We ran BEEF-vdW on Ca4Au3Sb in I4/mmm and found that its cell volume per atom is 26.2 A^3/atom.

We ran DFT (r2SCAN) on Ti6AlSb2 in P-62m and found that its n(Ti 3d) per atom summed over filled states is 3.0, its band center ε_3d − EF of occupied Ti states is -1.29 eV, its n(Al 3p) per atom summed over filled states is 2.6, its band center ε_3p − EF of occupied Al states is -2.08 eV, its n(Sb 5s) per atom summed over filled states is 1.5 and its band center ε_5s − EF of occupied Sb states is -10.33 eV.